Crystal; Space group; System; Method; Remark; Result
NaAgGe; Pnma; -; DFT (r2SCAN); -; volume per atom 20.6 A^3/atom
Laves phase KBi2; -; -; r2SCAN+rVV10; -; "crystal density 7.17 g/cm3; energy above the convex hull of competing phases -41 meV atom⁻¹; energy of cohesion 2.36 eV atom⁻¹; density of states at the Fermi level 0.38 per eV per atom"
Na3Sn2ClF6; R-3c; electrons; HSE06+SOC; -; "Seebeck coefficient S at T = 900 K and doping concentration 1e+18 cm⁻³ -692 uV/K; Seebeck coefficient S at T = 900 K and doping concentration 1e+19 cm⁻³ -494 uV/K; Seebeck coefficient S at T = 900 K and doping concentration 1e+20 cm⁻³ -297 uV/K; Seebeck coefficient S at T = 900 K and doping concentration 1e+21 cm⁻³ -114 uV/K"
cubic MgSe(100)/tetragonal BiOF(001) junction; -; -; r2SCAN+rVV10; -; "work of separation (WoS) 1.11 J m⁻²; minimum distance across the interface d_min 2.05 Å; interface dipole potential 1.03 eV"
CuTiF6 (copper(II) hexafluorotitanate); P21/c; -; r2SCAN+U+rVV10; -; magnetic moment per atom 0.00 μB/atom
Zr4C3N; Cmmm; -; DFT (PBEsol); -; formation enthalpy -1.22 eV atom⁻¹
Sr2PbW3Si3N12; P63; temperature: 300; Boltzmann equation in PET-MAD, on a structure that the potential relaxed and DFT didn't; -; "lattice thermal conductivity along the most conductive direction at 300 K from the Boltzmann transport equation with a machine-learned potential 1.72 W/m-K; smallest principal value of the MLIP-based BTE lattice thermal conductivity tensor at 300 K 0.94 W/m-K; max-to-min anisotropy ratio of the phonon thermal conductivity at 300 K from BTE calculations with a machine-learned force field 1.83; avg. phonon linewidth/frequency (300 K, BTE, ML potential) 2.85 %; κC/(κP + κC) at 300 K (phonon BTE, ML potential) 41.29 %; Γ_4ph/Γ_total of heat-carrying modes (300 K, BTE, ML potential) 13.2 %"
Ti4NiZn5; P4/mmm; -; DFT (r2SCAN); -; "μ0M 0.003 T; electron spin polarisation at εF -6 %"
Mg2Au2Al; P4/mbm; -; DFT (r2SCAN); -; "per-atom electron population of the occupied Au(5d) states 9.7; occupied Au 5d band center relative to the Fermi level -5.43 eV; per-atom electron population of the occupied Al(3p) states 2.8; occupied Al 3p band center relative to the Fermi level -3.41 eV"
ordered Hf0.5Zr0.5O2; Pc; nearest-neighbor H_i–V_Zr pair, ordered mixed crystal; PBE0; "the host may rearrange around v_Zr–H_i(+1); v_Zr(0) can rearrange into a lower defect; the host may rearrange around v_Zr(0); v_Zr can rearrange into a lower defect"; pairing energy (> 0 is attractive) for V_Zr[0] + H_i[1+] -> (V_Zr-H_i)[1+] 1.32 eV
DyCu2Ge2; I4/mmm; -; DFT (r2SCAN); -; volume per atom 16.6 A^3/atom
Tl2AgCuBr5; Cmc21; -; r2SCAN+U+rVV10; -; "occupied Cu 3d band center relative to the Fermi level -2.05 eV; per-atom electron population of the occupied Br(4p) states 5.4; occupied Br 4p band center relative to the Fermi level -2.35 eV"
PbTiWO6; P21/c; -; Meep, on r2SCAN with the gap of HSE06; -; metalens zone efficiency at 532 nm 65 %
Sm10Au3As8O10; I4/m; -; DFT (r2SCAN); -; "mean Bader basin volume V_Bader of Sm 16.9 Å³; mean Bader basin volume V_Bader of Au 25.2 Å³; mean Bader basin volume V_Bader of As 25.9 Å³; mean Bader basin volume V_Bader of O 14.8 Å³"
Sr2Cu(PO4)2; C2/m; -; DFT (r2SCAN); -; "rms displacement u_rms of Sr along [100] at T = 298 K 0.085 Å; rms displacement u_rms of Sr along [010] at T = 298 K 0.095 Å; rms displacement of Sr along c at 298 K 0.090 Å; rms displacement u_rms of Cu along [100] at T = 298 K 0.080 Å; rms displacement u_rms of Cu along [010] at T = 298 K 0.071 Å; rms displacement of Cu along c at 298 K 0.097 Å"
Li2OsBr6; P-31m; -; r2SCAN+rVV10; -; formation enthalpy -0.89 eV atom⁻¹